According to LDA, BaSn2N2 [R-3m] has a unit cell volume (hexagonal axes) of 285.7 Å³ and a number of formula units Z of 3.
According to r2SCAN, B1 LaN has a conventional cell volume (8 atoms) of 148.9 Å³ and a volume per atom of 18.61 Å³.